Computed values

IrCoRhAl4 (space group Amm2) by LDA → conventional cell volume 193.1 Å³, number of formula units Z 2
LaO3Sc (space group P2/c) by SevenNet-0 (machine-learned potential) → unit-cell volume 277.1 Å³, number of atoms in the cell 20
Nd2P2SSe (space group P-1) by r2SCAN → cell volume V 550.6 Å³, number of atoms in the cell 24
Ru2Ge (space group P63/mmc) by PET-OMat-S (machine-learned potential) → volume of the conventional unit cell (6 atoms) 85.12 Å³
GeSi2 (space group C2/m) by SevenNet-0 (machine-learned potential) → cell volume V 256.3 Å³, number of formula units Z 4
As2GeMg (space group I-42d) by PET-OMAD-S (machine-learned potential) → cell volume V 394.3 Å³, number of atoms in the cell 16
AgLi4Na3S4 (space group P-43m) by PBE → volume of the conventional unit cell 232.9 Å³, number of formula units Z 1
C4H4Cl2HgN2 (space group C2/c) by r²SCAN+D3(BJ) → unit-cell volume (52 atoms) 674.2 Å³
tetragonal FeMoO6Sr2 (space group I4/m) by r²SCAN+U → cell volume V 246.2 Å³, number of atoms in the cell 20
2H-Se2W by r²SCAN+rVV10 → unit cell volume 124.6 Å³, number of formula units Z 2
O13Sr2Ti6 (space group C2/m) by r²SCAN+U+rVV10 → volume of the conventional unit cell 514.9 Å³, number of formula units Z 2
Cu8Ga7O16Tc (space group P1) by r2SCAN → volume of the conventional unit cell 374.1 Å³, number of formula units Z 1
Ba2O6UZn (space group Fm-3m) by r2SCAN → volume of the unit cell 592.4 Å³, number of atoms in the cell 40
AgAu (space group R-3m) by EAM (force field) → volume of the unit cell (hexagonal axes, 6 atoms) 100.6 Å³
BaCaCuN (space group Cmcm) by PBEsol → unit cell volume 358.6 Å³, number of formula units Z 4
Co2RhY6 (space group C2/m) by r2SCAN → unit cell volume (36 atoms) 862.2 Å³, volume per atom 23.95 Å³
Cu3Pd (space group P6_3/mmc) by PBEsol → conventional cell volume 97.55 Å³, number of formula units Z 2
BaClF (space group P4/nmm) by revPBE → unit cell volume 151.9 Å³, number of formula units Z 2
ZrSnO4 (space group P2/c) by r²SCAN+rVV10 → cell volume V 145.3 Å³, number of formula units Z 2
Cd3NpO6 (space group R-3) by r2SCAN → unit cell volume (hexagonal axes, 60 atoms) 861.6 Å³
Ni6PdSn4 (space group P3m1) by PET-OMat-S (machine-learned potential) → cell volume V (Z = 1) 169.0 Å³
Ni3Sb2Te2 (space group Cm) by r²SCAN+rVV10 → unit cell volume (14 atoms) 273.0 Å³, volume per atom 19.50 Å³
CuS7Sc3Si (space group P6_3) by r²SCANh → unit cell volume 437.8 Å³, number of formula units Z 2
Al2NP (space group Amm2) by rev-vdW-DF2 → unit cell volume (8 atoms) 121.4 Å³, volume per atom 15.18 Å³
N3Ti4 (space group Cmmm) by PBEsol → unit cell volume 147.4 Å³, number of atoms in the cell 14, volume per atom 10.53 Å³
Hf2O6PbSr (space group P4/mmm) by PBE → unit cell volume (10 atoms) 142.4 Å³
alpha-O2Se by r²SCAN+D3(BJ) → volume of the conventional unit cell (Z = 8) 348.1 Å³
IrO4W (space group Cmmm) by CHGNet 0.3.0 (machine-learned potential) (remark: doubtful: it relaxed to a cell whose proportions differ from the given one's by over 8%) → cell volume (Z = 2) 138.7 Å³
NTi by PBE → volume of the unit cell (8 atoms) 76.83 Å³, volume per atom 9.604 Å³
rhombohedral CNi3 by PBEsol → volume of the conventional unit cell (hexagonal axes, Z = 6) 227.6 Å³
MgN16O24UZr22 (space group Pm) by r²SCANh → unit-cell volume 912.6 Å³, number of atoms in the cell 64, volume per atom 14.26 Å³
Cu2MgZn4 (space group I4/mmm) by r2SCAN → cell volume (Z = 2) 198.7 Å³